Computed values

Compound & Symmetry & System & Functional & Remark & Result \\
\hline
Bi$_5$O$_7$F & P$\bar{1}$, #2 & - & r2SCAN+rVV10 & - & number of 2p electrons per fluorine atom in filled states 5.7; F 2p-band center vs. VBM (occupied states) -3.23 eV \\
Ti$_3$V$_2$Ga$_3$ intermetallic & Immm, #71 & - & r2SCAN & - & average QTAIM atomic volume of Ti 11.9 Å^3; average QTAIM atomic volume of V 13.6 Å^3; average QTAIM atomic volume of Ga 19.6 Å^3 \\
CsKB2Br8 & P-3 & - & r2SCAN+rVV10 & - & hole effective mass in the ab plane 6.1 mₑ; c-axis hole effective mass 14 mₑ \\
YbNi2 & Fd-3m & neutral Yb vacancy, 24-atom cell & SCAN+rVV10 & doubtful & average DOS within approximately ±0.4 eV of the Fermi level 0.731 states/eV per atom \\
La2Au3InAl4 & P-4m2 & - & r2SCAN & - & reflectivity at 450 nm 50 %; reflectivity at 550 nm 51 %; reflectivity at 633 nm 50 %; reflectivity at 650 nm 50 % \\
hafnium tantalum telluride (HfTaTe$_4$) & P2/m, #10 & - & r2SCAN+rVV10 & - & number of 5d electrons per hafnium atom in filled states 3.0; number of 5d electrons per tantalum atom in filled states 3.9; Ta 5d-band center vs. E$_F$ (occupied states) -2.95 eV; number of 5s electrons per tellurium atom in filled states 1.8; Te 5s-band center vs. E$_F$ (occupied states) -11.54 eV; number of 5p electrons per tellurium atom in filled states 4.3 \\
lithium lanthanum tantalum oxide (Li$_2$LaTa$_2$O$_7$) & I4/mmm, #139 & - & r2SCAN & - & La quadrupolar coupling constant C$_Q$ (absolute value) 3.74 MHz; max. NQR freq. (La) 0.802 MHz; principal EFG component V$_{zz}$ at the Ta site -5.08 ×10²¹ V/m²; η of the EFG at Ta 0.00; Ta quadrupolar coupling constant C$_Q$ (absolute value) 389 MHz; max. NQR freq. (Ta) 83.4 MHz \\
Ag3CeF7 & Cm, #8 & - & r2SCAN & - & shear modulus μ 9.2 GPa; modulus of elasticity in tension 25.9 GPa; Poisson's ratio σ 0.40; ρ 5.56 g cm⁻³; bulk modulus of elasticity 37.6 GPa; universal anisotropy index A^U 3.3 \\